Simulation summary

Crystal  Space group  Functional  Remark  Result
Mn3Co4Ge6  Cmm2  r²SCAN  -  net magnetic moment per f.u. 10.4 Bohr magnetons
FeSI  I212121  r²SCAN  -  magnetic moment 0.00 μB/formula unit
Ti3Ge  Cmcm  r²SCAN  the magnetic order is undecided  net moment per formula unit 0.00 μB
AgCu2TaTe2S2  I-4m2  r²SCAN  -  magnetic moment 0.00 μB per formula unit
Ca2CrHf4V2Si3O24  C2  r²SCAN  -  total magnetic moment per formula unit 0.00 μB
Mg3InN  Pm-3m  HSE06  -  magnetic moment 0.00 μB/formula unit
Y2MnAuC  P4/mmm  r²SCAN  -  total magnetic moment 0.00 μB/formula unit
GePN3  Cc  r²SCAN  -  magnetic moment 0.00 μB per formula unit